First-principles data

1. gold indium tin antimonide Au4In3Sn3Sb2 (#160), -0.5% isotropic strain within the (0001) plane: optB88-vdW DOS within ~0.4 eV of EF 0.431 states/eV per atom